rutile VO2 [P42/mnm]
functional: DFT-r2SCAN
net magnetic moment: 1.00 μB per formula unit

monoclinic BiIn3S4 [Cc]
functional: r²SCAN+rVV10
magnetic moment per formula unit: 0.00 μB

trigonal IrNi2Cu3 [P3m1]
functional: AM05
remark: another spin order may be lower
total magnetic moment: 1.27 μB/formula unit

tetragonal ThMnAl [P4/nmm]
functional: DFT-r2SCAN
magnetic moment per formula unit: 0.00 μB